Simulation summary

Crystal  Space group  System  Functional  Remark  Result  experiment
a-Te₀.₄₃Ge₀.₃₁S₀.₁₇Si₀.₀₉  -  -  r2SCAN+rVV10  a learned potential made the glass  mass per unit volume 4.57 g/cm3  -
Au₃Ag₂Sr  P6/mmm  -  DFT-r2SCAN  -  mean Bader charge on strontium atoms 1.49 e; mean Bader charge on silver atoms -0.07 e; mean Bader charge on gold atoms -0.45 e  -
CuBr (110)/GaAs (110)  -  -  r2SCAN+rVV10  -  interface separation energy 0.911 J m⁻²; shortest interatomic distance across the interface 2.29 Å; interface dipole Δ 0.134 eV  -
CaBe2Ge2-type Ni₂LaAs₂  -  -  DFT-r2SCAN  -  reflectance (λ = 450 nm) 44 %; reflectance (λ = 550 nm) 46 %; reflectance (λ = 633 nm) 45 %; reflectance (λ = 650 nm) 45 %  -
W₂LaRbO₈  C2/m  point defect F_O, Wyckoff site 4i, x = 0.08, y = 0, z = 0.91  DFT-HSE06  further charges may be stable  transition level ε(+1/-1) measured from the VBM 4.19 eV; transition level ε(+1/-1) measured down from the CBM 1.01 eV  -
KH₃PO₃F  P2₁/c  electron carriers  HSE06+SOC  -  thermopower at 900 K for a doping level of 1e+18 cm⁻³ -747 uV/K; thermopower at 900 K for a doping level of 1e+19 cm⁻³ -549 uV/K; thermopower at 900 K for a doping level of 1e+20 cm⁻³ -351 uV/K; thermopower at 900 K for a doping level of 1e+21 cm⁻³ -152 uV/K  -
Sn₄In₃MgSr₂  P-4m2  -  DFT-r2SCAN  -  Mg NQCC (absolute value) 0.795 MHz; highest nuclear quadrupole resonance frequency of magnesium 0.239 MHz  -
Pb₃AgLa₅  P6₃/mcm  -  DFT-r2SCAN  -  La 5d PDOS at EF (states/eV/La atom) 0.71; La 4f PDOS at EF (states/eV/La atom) 0.059; Ag 4d PDOS at EF (states/eV/Ag atom) 0.014; Pb 6s PDOS at EF (states/eV/Pb atom) 0.007; Pb 6p PDOS at EF (states/eV/Pb atom) 0.11  -
Sr₂TeF₂  I4/mmm  point defect Hᵢ  r2SCAN with HSE06 band edges  -  unpaired electron number in the q = +1 state 0.00; unpaired electron number in the q = 0 state 1; unpaired electron number in the q = -1 state 0.00  -
GeSb₂Te₄  R3m  2D sheet, layer count 1  r2SCAN+rVV10  doubtful: two programs disagree under rev-vdW-DF2  cleaving energy 0.33 J m⁻²  -
CsCl-type MgLa  -  -  DFT-r2SCAN  -  number of 5d electrons per lanthanum atom in filled states 2.7; occupied La 5d band centre relative to EF -1.08 eV; number of 4f electrons per lanthanum atom in filled states 0.1; occupied La 4f band centre relative to EF -0.61 eV  -
Pt₂YB  P6₂22  (20-23) face  DFT-r2SCAN  -  surface energy 1.95 J m⁻²  -
Ba₂CaB₂O₆  R-3m  -  DFT-r2SCAN  -  number of 5p electrons per barium atom in filled states 5.9; centroid of the occupied Ba 5p PDOS (E_VBM = 0) -10.96 eV; number of 2p electrons per boron atom in filled states 1.1; centroid of the occupied B 2p PDOS (E_VBM = 0) -4.01 eV; number of 2p electrons per oxygen atom in filled states 5.2; centroid of the occupied O 2p PDOS (E_VBM = 0) -2.34 eV  -
Ce4Rh12Si  Im-3m  neutral Si-on-Rh antisite (12-fold site), 34-atom cell  DFT-r2SCAN  -  average nearest-neighbor outward relaxation at the defect site -0.045 Å; maximum host-atom displacement Δr_max 0.185 Å  -
La4N2S3  C2/c  -  DFT-r2SCAN  -  elastic shear modulus 33.1 GPa; Young's modulus 85.8 GPa; Poisson ratio (ν) 0.30; theoretical density 5.28 g/cm3; modulus of hydrostatic compression 67.9 GPa; elastic anisotropy (universal index) 0.72  -
wurtzite MgSe  P63mc  +2.25% uniaxial strain along [1-100], other dimensions held  r2SCAN+D3(BJ)  -  calculated Eg^dir 3.234 eV  unstrained MgSe (zinc blende, F-43m): band gap = 4.05 eV (300 K)
Zr₅Hf  Cmmm  -  DFT-r2SCAN  -  reflectance (λ = 450 nm) 51 %; reflectance (λ = 550 nm) 53 %; reflectance (λ = 633 nm) 58 %; reflectance (λ = 650 nm) 59 %  -
C8H9N5O2S  P-1  -  r2SCAN+rVV10  -  electron effective mass m* along a direction tilted 17° from the reciprocal axis b* 3.7 m0; electron effective mass me* at 27° to [10−1] 8.3 m0; electron effective mass me* at 10° to [1−11] 21 m0  -
Co4PdFe  Pmm2  -  MACE-MPA-0 (machine-learned potential)  -  heat of formation 0.03 eV atom⁻¹  -
Y₂LaSr₃Te₆  C2/m  -  r2SCAN+rVV10  -  mean atoms-in-molecules (AIM) basin volume for Sr 20.2 Å^3; mean atoms-in-molecules (AIM) basin volume for La 24.7 Å^3; mean atoms-in-molecules (AIM) basin volume for Y 17.8 Å^3; mean atoms-in-molecules (AIM) basin volume for Te 46.3 Å^3  -
ScTi2Al5  I4/mmm  -  DFT-r2SCAN  -  magnetic moment per atom 0.00 μB per atom  -
Ca₂TlCs₃Br₉  P-3m1  -  r2SCAN+rVV10  -  density-of-states mass of conduction electrons 3.3 m0; effective DOS Nc (T = 300 K) 1.5e+20 cm⁻³; energy separation to the next conduction band of the same spin 3.80 eV; hole effective mass 5.4 m0; mh* (DOS) 6.3 m0; valence-band effective DOS at room temperature 4e+20 cm⁻³  -
ZnAgZr₂  P4/mmm  -  DFT-r2SCAN  -  mean atoms-in-molecules (AIM) basin volume for Zr 16.9 Å^3; mean atoms-in-molecules (AIM) basin volume for Ag 22.9 Å^3; mean atoms-in-molecules (AIM) basin volume for Zn 19.6 Å^3  -
Cr₂CuO₆  P-1  -  r2SCAN+SOC  -  μ_orb of Cu (spins ∥ [1 0.59 −0.55]) 0.015 Bohr magnetons; μ_orb of Cr (spins ∥ [1 0.59 −0.55]) -0.012 Bohr magnetons; μ_orb of Cu (spins ∥ [0.06 0.99 1]) 0.031 Bohr magnetons; μ_orb of Cr (spins ∥ [0.06 0.99 1]) -0.011 Bohr magnetons  -
Sn₃P₄O₁₄  P2₁/c  -  DFT-r2SCAN  -  first-neighbor distance r(P–O) 1.50 Å; first-neighbor distance r(Sn–O) 2.01 Å  -
ThSrN₂  R-3m  temperature: 600, bands: hse06, carriers: holes, doping: 19  phonons at Γ and the response to a field (r2SCAN)  -  εs (AMSET input) 58.0; effective phonon energy for polar optical scattering 63 meV  -
Ga₄AuY  Cmcm  -  DFT-r2SCAN  -  ωp 4.72 eV; rms band velocity at the Fermi level 7.24 ×10⁵ m/s; figure of merit ρ0λ 17.2 ×10⁻¹⁶ Ω m²; lowest free-carrier plasma energy 4.22 eV; largest principal value of ωp 4.95 eV; product of resistivity and electron mean free path along the most favourable axis 16.0 ×10⁻¹⁶ Ω m²  -
Fe₇MnN₂  I4/mmm  -  DFT-PBEsol  not the ground state  heat of formation -0.10 eV atom⁻¹  -
ordered Rb₁.₅Li₀.₅CrO₄  P-3m1  -  DFT-r2SCAN  -  density-of-states mass of conduction electrons 15 m0; effective DOS Nc (T = 300 K) 1.4e+21 cm⁻³; E_CB2 − E_CB1 0.00 eV; hole effective mass 6.2 m0; mh* (DOS) 17 m0; valence-band effective DOS at room temperature 1.8e+21 cm⁻³  -
CoPt2Zn  Pmmm  -  DFT-r2SCAN  -  ρλ along the worst axis 14.9 ×10⁻¹⁶ Ω m²; current spin polarisation P 38 %  -
Cu8SiS6  Pmn21  -  r2SCAN shifted to the HSE06 gap  -  n (E ∥ a, λ = 589 nm) 3.27; index of refraction along b at a wavelength of 589 nm 3.21; refractive index along the c axis at 589 nm 3.25  -
NiAu2GaO6  C2/c  -  r2SCAN+U  without LO-TO splitting  highest optical phonon frequency at Γ 741 1/cm  -